tetragonal CoNi2 (I4/mmm) by r²SCAN → energy above hull 6 meV/atom, cohesive energy 4.69 eV/atom, states at Fermi level 0.76 per eV per atom, unenhanced Sommerfeld coefficient 5.34 mJ/(mol K²), density 9.24 g/cm³
hexagonal Y2AuC (P63/mmc) by r²SCAN → energy above hull 82 meV/atom, cohesive energy 5.45 eV/atom, states at Fermi level 0.64 per eV per atom, unenhanced Sommerfeld coefficient 6.04 mJ/(mol K²), density 7.81 g/cm³, formation energy with spin-orbit coupling -0.628 eV/atom
triclinic YMo6Se4S4 (P1) by r²SCAN → energy above hull 0.0 meV/atom, cohesive energy 4.95 eV/atom, states at Fermi level 0.50 per eV per atom, unenhanced Sommerfeld coefficient 17.8 mJ/(mol K²), density 6.20 g/cm³
rhombohedral Mg4Ag3Sn (R-3m) by r²SCAN → energy above hull 45 meV/atom, cohesive energy 2.50 eV/atom, states at Fermi level 0.29 per eV per atom, unenhanced Sommerfeld coefficient 5.44 mJ/(mol K²), density 5.79 g/cm³, formation energy with spin-orbit coupling -0.165 eV/atom
tetragonal ZrTi5Co4 (P4/mmm) by r²SCAN → energy above hull 28 meV/atom, cohesive energy 5.10 eV/atom, states at Fermi level 0.69 per eV per atom, unenhanced Sommerfeld coefficient 16.3 mJ/(mol K²), density 6.43 g/cm³
trigonal MgRuIrO6 (P-31c) by r²SCAN → energy above hull 89 meV/atom, cohesive energy 4.92 eV/atom, states at Fermi level 0.41 per eV per atom, unenhanced Sommerfeld coefficient 8.64 mJ/(mol K²), density 7.53 g/cm³, formation energy with spin-orbit coupling -1.365 eV/atom
Sr5InGa2 (I4/mcm) by r²SCAN → energy above hull 0.0 meV/atom, cohesive energy 2.56 eV/atom, states at Fermi level 0.59 per eV per atom, unenhanced Sommerfeld coefficient 11.04 mJ/(mol K²), density 3.91 g/cm³
orthorhombic MnPt2Al8 (Immm) by r²SCAN → energy above hull 77 meV/atom, cohesive energy 4.48 eV/atom, states at Fermi level 0.29 per eV per atom, unenhanced Sommerfeld coefficient 7.6 mJ/(mol K²), density 6.57 g/cm³, formation energy with spin-orbit coupling -0.533 eV/atom
CaYCuZn (P4mm) by r²SCAN → energy above hull 46 meV/atom, cohesive energy 3.11 eV/atom, states at Fermi level 0.58 per eV per atom, unenhanced Sommerfeld coefficient 5.48 mJ/(mol K²), density 4.76 g/cm³
cubic ZrNi4Rh (F-43m) by r²SCAN → energy above hull 0.0 meV/atom, cohesive energy 5.33 eV/atom, states at Fermi level 0.89 per eV per atom, unenhanced Sommerfeld coefficient 12.60 mJ/(mol K²), density 9.42 g/cm³
CsAuCmTe3 (Cmcm) by r2SCAN+rVV10 → energy above hull 42 meV/atom, cohesive energy 3.75 eV/atom, states at Fermi level 0.48 per eV per atom, unenhanced Sommerfeld coefficient 1.35 ×10⁻⁴ k_B/K per atom, density 7.52 g/cm³, net moment 0.00 μB per formula unit
rhombohedral Pt2CuSn4 (R-3m) by r²SCAN → energy above hull 12 meV/atom, cohesive energy 4.41 eV/atom, states at Fermi level 0.34 per eV per atom, unenhanced Sommerfeld coefficient 5.60 mJ/(mol K²), density 10.55 g/cm³, formation energy with spin-orbit coupling -0.348 eV/atom